[DFT (r2SCAN)] InBPSb [R3m, no. 160]: unit cell volume (hexagonal axes, 24 atoms) = 517.7 Å³